formula; symmetry; theory; remark; result
monoclinic FeCo2Pd5; #6; PBEsol; -; "volume of the unit cell 106.6 Å³; number of formula units Z 1"
trigonal Au2Cu7Sn3; #156; SevenNet-0 (machine-learned potential); -; "volume of the unit cell 198.9 Å³; number of atoms in the cell 12"
orthorhombic SnS; #62; r²SCAN; doubtful: it relaxed to a cell whose proportions differ from the given one's by over 8%; volume of the unit cell (Z = 4) 204.8 Å³
orthorhombic BaLaAlO4; #19; r²SCAN; -; volume of the unit cell (28 atoms) 418.3 Å³
tetragonal Ti5Co4Zn; #123; r²SCAN; -; "volume of the unit cell 137.3 Å³; number of atoms in the cell 10"
trigonal Sr3ZrAl2O9; #164; MACE-MPA-0 (machine-learned potential); -; "volume of the unit cell 185.9 Å³; number of formula units Z 1"
orthorhombic Pb3SnSe3Te; #38; r²SCAN; -; volume of the unit cell (16 atoms) 484.1 Å³
orthorhombic BaCdAs; #36; r²SCAN; -; "volume of the unit cell 719.8 Å³; number of atoms in the cell 24"
tetragonal AlBN2; #115; r²SCAN; -; volume of the unit cell (Z = 1) 32.27 Å³
monoclinic LaGdCl3; #12; r²SCAN+rVV10; -; "volume of the unit cell 567.4 Å³; number of formula units Z 4"
tetragonal K2Li2TiS4; #132; r²SCAN; -; "volume of the unit cell 434.5 Å³; number of formula units Z 2"
La2PdPtSn4; Amm2; r²SCAN; -; "volume of the unit cell (Z = 2) 406.1 Å³; volume per atom 25.38 Å³"
WPt3Cu2; P4/mmm; revTPSS; -; "volume of the unit cell 83.33 Å³; number of atoms in the cell 6"
orthorhombic Ta3Al5; #42; SCAN; -; "volume of the unit cell (Z = 4) 523.3 Å³; volume per atom 16.35 Å³"
tetragonal CuZnF4; #82; r²SCAN; -; "volume of the unit cell 174.5 Å³; number of atoms in the cell 12"
rhombohedral CdMoF6; #148; MACE-MPA-0 (machine-learned potential); doubtful: it relaxed to a cell whose proportions differ from the given one's by over 8%; volume of the unit cell (hexagonal axes, 24 atoms) 451.9 Å³
rhombohedral BiOCl; #166; r²SCAN+rVV10; -; "volume of the unit cell (hexagonal axes) 381.6 Å³; number of formula units Z 6; volume per atom 21.20 Å³"
orthorhombic WAl2; #69; PET-OMAD-S (machine-learned potential); -; "volume of the unit cell 179.9 Å³; number of formula units Z 4"
IrRuRh3Pt2; Cm; LDA; -; volume of the unit cell (Z = 2) 192.3 Å³
tetragonal LaScTa2O8; #82; PBEsol; -; "volume of the unit cell 293.5 Å³; number of formula units Z 2; volume per atom 12.23 Å³"
rhombohedral Al5N2PAs2; #160; HSE03; -; "volume of the unit cell (hexagonal axes) 509.3 Å³; number of atoms in the cell 30"
Hf2ZrTa3Ti6; Cmmm; PET-OMat-S (machine-learned potential); -; volume of the unit cell (Z = 2) 452.6 Å³
rhombohedral In4C2Ge; #160; LDA; -; "volume of the unit cell (hexagonal axes) 411.2 Å³; number of formula units Z 3"
hexagonal RbTaF6; #182; PBE; -; "volume of the unit cell (Z = 2) 373.8 Å³; volume per atom 23.36 Å³"
tetragonal Pa4N6Te; #139; r²SCAN; -; "volume of the unit cell 359.5 Å³; number of atoms in the cell 22"
WMoTe4; P-6m2; rev-vdW-DF2; -; "volume of the unit cell 152.6 Å³; number of atoms in the cell 6"
monoclinic PdTlSe; #12; PET-OMat-S (machine-learned potential); -; "volume of the unit cell (Z = 4) 315.0 Å³; volume per atom 26.25 Å³"
Hf2NbTe2; I4/mmm; r²SCAN+D4; -; "volume of the unit cell 243.7 Å³; number of atoms in the cell 10"
rhombohedral La3PrZr4O14; #166; r²SCAN; -; volume of the unit cell (hexagonal axes, Z = 3) 945.1 Å³
monoclinic Na6TiCrO7; #7; PBE+U; -; volume of the unit cell (Z = 2) 460.5 Å³
CoSn2; Fm-3m; optB88-vdW; -; "volume of the unit cell (12 atoms) 250.7 Å³; volume per atom 20.89 Å³"
rhombohedral Zn2In2S5; #160; PBEsol; -; volume of the unit cell (hexagonal axes, Z = 3) 582.9 Å³